First-principles data

* strontiofluorite (strontium fluoride): PBE+D3(BJ)+SOC unit cell volume 194.3 Å³, number of atoms in the cell 12
* Be2CoS3 (I-4m2): r²SCAN unit cell volume (12 atoms) 187.1 Å³
* cubic Mg-Hf-Ir-Al compound MgHfIrAl (F4̄3m): r²SCAN unit cell volume 259.6 Å³, number of atoms in the cell 16
* rhombohedral lead mercury sulfide PbHgS₂ (R3̄m): PBEsol unit cell volume (hexagonal axes) 274.6 Å³, number of atoms in the cell 12
* VN (P63/mmc): rSCAN unit cell volume 34.38 Å³, number of atoms in the cell 4
* tetragonal iron nickel arsenide FeNi₅As (P4/mmm): r²SCAN unit cell volume 83.09 Å³, number of formula units Z 1
* orthorhombic GeHf₃C₃Sn (Pmm2): rVV10 unit cell volume 151.8 Å³, number of formula units Z 1, volume per atom 18.97 Å³
* triclinic chromium tantalum molybdenum oxide CrTa₁₆Mo₇O₄₈ (P1̄): r2SCAN+U unit cell volume (Z = 1) 892.8 Å³
* rhombohedral copper iron rhodium sulfide CuFe₂Rh₃S₈ (R3m): r²SCAN unit cell volume (hexagonal axes, 42 atoms) 715.7 Å³
* monoclinic Sr₂ZnCd₃Al₂Si₂ (C2): HISS+SOC unit cell volume 446.3 Å³, number of formula units Z 2
* cubic lanthanum (Im3̄m): LDA unit cell volume 67.03 Å³, number of atoms in the cell 2
* triclinic Hg₃AuSi₂OF₁₃ (P1): HSEsol unit cell volume 272.0 Å³, number of atoms in the cell 20
* wurtzite CdO (P63mc): PET-OMat-S (machine-learned potential) unit cell volume 68.31 Å³, number of atoms in the cell 4
* monoclinic Mn₂CoSb₂O₈ (P2₁/c): PBE+U unit cell volume 448.5 Å³, number of formula units Z 2
* rhombohedral V₄WC₄N (R3̄m): HSE06 unit cell volume (hexagonal axes, 30 atoms) 269.2 Å³
* cubic calcium scandium copper oxide Ca₂ScCuO₆ (Fm3̄m): SevenNet-0 (machine-learned potential) unit cell volume 476.4 Å³, number of formula units Z 4
* rhombohedral scandium indium aluminum nitride ScIn₃AlN₅ (R3m): r²SCAN unit cell volume (hexagonal axes, 30 atoms) 429.8 Å³
* Cu2Te (P4/nmm): rVV10 unit cell volume 108.5 Å³, number of atoms in the cell 6
* monoclinic CoMnO(PO₄) (C2/c): r²SCAN unit cell volume 351.4 Å³, number of formula units Z 4
* monoclinic BiTeSe₃ (P2₁/m): r2SCAN+rVV10 unit cell volume (10 atoms) 311.2 Å³
* hexagonal Ge₂N₃H (P6₃/m): r²SCAN unit cell volume 526.3 Å³, number of atoms in the cell 36, volume per atom 14.62 Å³
* monoclinic Rb₂TlTeSe (P2₁/m): r2SCAN+rVV10 unit cell volume 383.0 Å³, number of atoms in the cell 10
* triclinic copper bismuth tungsten oxide CuBiW₂O₈ (P1): HSE06 unit cell volume 162.0 Å³, number of atoms in the cell 12
* cubic zinc cadmium nickel oxide ZnCdNi₄O₈ (F4̄3m): PET-OMat-S (machine-learned potential) unit cell volume 615.0 Å³, number of atoms in the cell 56
* InB3N4 (Amm2): TPSS unit cell volume 159.3 Å³, number of atoms in the cell 16
* orthorhombic calcium silver silicide Ca₃Ag₄Si₃ (Immm): r²SCAN unit cell volume (40 atoms) 852.0 Å³
* HZO (R3̄m): PBEsol unit cell volume (hexagonal axes) 193.4 Å³, number of atoms in the cell 18
* zinc-blende mercury selenide (F4̄3m): PBE+D3 unit cell volume 235.1 Å³, number of atoms in the cell 8
* NaLaTi2O6 (P4/mmm): MACE-MPA-0 (machine-learned potential) unit cell volume (10 atoms) 119.6 Å³
* hexagonal Nb₂SiB (P6₃/mmc): PBEsol unit cell volume (Z = 2) 113.4 Å³, volume per atom 14.18 Å³
* tetragonal gadolinium gold germanide GdAu₃Ge (P4/nmm): PBE+U unit cell volume 210.7 Å³, number of formula units Z 2
* monoclinic Ni-Pt-Au compound Ni₂PtAu₉ (C2/m): EAM (force field) unit cell volume (Z = 2) 380.9 Å³